Simulation summary

Crystal; Symmetry; System; Functional; Result
SrCu(TeO3)2; #15; for T = 600 K; DFT (r2SCAN); "median mean free path of heat carriers 6.1 nm; median group velocity of heat-carrying phonons 2.0 km s⁻¹; median relaxation time τ of the heat carriers 3.1 ps"
MgHfPd2; Fm-3m; -; RPA@r2SCAN; E_form -0.70 eV/atom